{"formula": "WIrTe4", "sg": "Cm", "xc": "HSE06", "calculated single-layer band gap [eV]": 1.15}
{"formula": "Y2ScTe2", "sg": "P4/mbm", "case": "(100) surface, 12.0 Å film", "xc": "MACE-MPA-0 (machine-learned potential)", "surface energy per unit area [J/m²]": 0.86}
{"formula": "YZnSn", "sg": "P63/mmc", "xc": "r2SCAN", "square root of the per-axis mean-square displacement (MSD) of Y at 0 K [Å]": 0.040, "square root of the per-axis mean-square displacement (MSD) of Zn at 0 K [Å]": 0.047, "square root of the per-axis mean-square displacement (MSD) of Sn at 0 K [Å]": 0.037}
{"formula": "HfAg3F7", "sg": "Cm", "case": "electron carriers", "xc": "HSE06 + SOC", "thermoelectric power at 600 K and a carrier density of 1e+18 cm⁻³ [μV/K]": -531, "thermoelectric power at 600 K and a carrier density of 1e+19 cm⁻³ [μV/K]": -334, "thermoelectric power at 600 K and a carrier density of 1e+20 cm⁻³ [μV/K]": -153, "thermoelectric power at 600 K and a carrier density of 1e+21 cm⁻³ [μV/K]": -42}
{"formula": "Ga6LaCa5", "sg": "Cmmm", "xc": "r2SCAN", "C11 [GPa]": 94.8, "C12 [GPa]": 6.7, "C13 [GPa]": 31.6, "C22 [GPa]": 94.3, "C23 [GPa]": 33.5, "C33 [GPa]": 65.9}
{"formula": "Bi2PbAg2Ba4Te4Se2", "sg": "R-3m", "xc": "r2SCAN+rVV10", "cell volume per atom [A^3/atom]": 36.0}
{"formula": "NASICON-type RbTi2P3O12", "xc": "r2SCAN", "formation energy relative to the convex hull [meV atom⁻¹]": 0.0, "cohesive energy of the solid [eV/atom]": 5.81, "density [g/cm^3]": 3.26}
{"formula": "W2Mo3S6Se4", "sg": "Cm", "xc": "r2SCAN+D3(BJ)", "ΔHf [eV/atom]": -0.90}
{"formula": "InRu3V2", "sg": "P4/mmm", "xc": "r2SCAN", "C11 [GPa]": 350, "C12 [GPa]": 157, "C13 [GPa]": 162, "C33 [GPa]": 248, "C44 [GPa]": 105, "C66 [GPa]": 105}
{"formula": "hexagonal CdTe", "case": "ε_biax = +2% in the (11-20) plane", "xc": "r2SCAN", "min. optical phonon freq. at Γ (imag. as negative) [cm^-1]": 30.01}
{"formula": "PtRhSr2", "sg": "Amm2", "xc": "r2SCAN", "remark": "metallic, and in good metals electrons carry most of the heat", "K/μ": 2.41, "longitudinal sound velocity vL [km/s]": 3.28, "sound velocity vT (shear mode) [km/s]": 1.70, "average elastic wave velocity vm [km/s]": 1.90, "Debye characteristic temperature [K]": 187, "minimum lattice contribution to the thermal conductivity [W m-1 K-1]": 0.41}
{"formula": "Zn3O9S2", "sg": "P21/m", "case": "interstitial H (H_i)", "xc": "HSE06", "trap level Et − Ev (+1/−1) [eV]": 3.99, "trap depth Ec − Et (+1/−1) [eV]": 1.63}
{"formula": "Zr2RuPdBi2", "sg": "I-42d", "case": "at 600 K", "xc": "r2SCAN", "phonon frequency at 50% of cumulative κ_lat (grain size 100 nm) [cm^-1]": 56, "phonon frequency at 90% of cumulative κ_lat (grain size 100 nm) [cm^-1]": 98}
{"formula": "BiCa2Sb2", "sg": "Immm", "case": "+2.4% biaxial (100) strain at constant perpendicular cell length", "xc": "PBEsol", "remark": "without LO-TO splitting", "highest-frequency Γ mode without LO–TO splitting [cm^-1]": 169}
{"formula": "CuAg2AsSe4", "sg": "I-4", "xc": "SevenNet-0 (machine-learned potential)", "min. optical phonon freq. at Γ (imag. as negative) [cm^-1]": 15.89}
{"formula": "HgPbSSe", "sg": "P3m1", "xc": "PBEsol", "calculated minimum direct energy gap [eV]": 0.874}